Crystal & Space group & Functional & Unit cell volume [Å³] & Number of formula units Z \\
\hline
Ba4Cu & Cmce & r2SCAN+rVV10 & 1074 & 4 \\